Fe6Ga (R-3m) by r2SCAN+DMFT at 600 K with a fixed double counting => smaller of the magnetic-ion shares of the valence and conduction band edge states in DMFT, taken as 0 when no gap exists or a wide band sets it 0.00 %, DMFT lasting moment m averaged over the Fe sites 1.67 μB
TlNbSe2 (P-6m2, #187) by r2SCAN+DMFT at 600 K with a fixed double counting => smaller of the magnetic-ion shares of the valence and conduction band edge states in DMFT, taken as 0 when no gap exists or a wide band sets it 0.00 %
V2C18SbTe3 (P-3m1), double counting: fixed, bands: pbesol, kelvin: 600 by PBEsol+DMFT at 600 K with a fixed double counting => smaller of the magnetic-ion shares of the valence and conduction band edge states in DMFT, taken as 0 when no gap exists or a wide band sets it 0.00 %
Ti10Ga3Sb3 (Fmm2, #42), double counting: fixed, bands: r2scan, kelvin: 600 by r2SCAN+DMFT at 600 K with a fixed double counting => smaller of the magnetic-ion shares of the valence and conduction band edge states in DMFT, taken as 0 when no gap exists or a wide band sets it 0.00 %
Cr3AlC (Pm-3m, #221), double counting: fixed, bands: r2scan, kelvin: 600 by r2SCAN+DMFT at 600 K with a fixed double counting => smaller of the magnetic-ion shares of the valence and conduction band edge states in DMFT, taken as 0 when no gap exists or a wide band sets it 0.00 %
CuSiO3 (P-1, #2) by r2SCAN+DMFT at 600 K => smaller of the magnetic-ion shares of the valence and conduction band edge states in DMFT, taken as 0 when no gap exists or a wide band sets it 55 %
Fe2Si (P-3m1) by PBEsol+DMFT at 600 K with a fixed double counting => smaller of the magnetic-ion shares of the valence and conduction band edge states in DMFT, taken as 0 when no gap exists or a wide band sets it 0.00 %, DMFT lasting moment m averaged over the Fe sites 0.81 μB
MnTaN (P4/nmm) by PBEsol+DMFT at 600 K => smaller of the magnetic-ion shares of the valence and conduction band edge states in DMFT, taken as 0 when no gap exists or a wide band sets it 0.00 %
Nb2Fe (I4/mmm, #139), double counting: fixed, bands: r2scan, kelvin: 600 by r2SCAN+DMFT at 600 K with a fixed double counting => smaller of the magnetic-ion shares of the valence and conduction band edge states in DMFT, taken as 0 when no gap exists or a wide band sets it 0.00 %
Sc2Mn3Fe (P63/mmc, #194), double counting: fixed, bands: pbesol, kelvin: 600 by PBEsol+DMFT at 600 K with a fixed double counting => smaller of the magnetic-ion shares of the valence and conduction band edge states in DMFT, taken as 0 when no gap exists or a wide band sets it 0.00 %
W2B (I4/m) by PBEsol+DMFT at 600 K with a fixed double counting => smaller of the magnetic-ion shares of the valence and conduction band edge states in DMFT, taken as 0 when no gap exists or a wide band sets it 0.00 %
CrMn2B4 (Immm) by PBEsol+DMFT at 600 K with a fixed double counting => smaller of the magnetic-ion shares of the valence and conduction band edge states in DMFT, taken as 0 when no gap exists or a wide band sets it 0.00 %, DMFT lasting moment m averaged over the Mn sites 1.49 μB